Computed values

[r2SCAN+U] Br8 Cs1 Np1 Tl2 (P2/m, monoclinic): average partial charge on cesium by Bader partitioning = 0.86 e, average partial charge on thallium by Bader partitioning = 0.80 e, average partial charge on neptunium by Bader partitioning = 2.18 e, average partial charge on bromine by Bader partitioning = -0.58 e
[DFT-r2SCAN] Au6 Sc1 Si2 (P4/mmm, tetragonal): average partial charge on scandium by Bader partitioning = 1.67 e, average partial charge on gold by Bader partitioning = -0.44 e, average partial charge on silicon by Bader partitioning = 0.49 e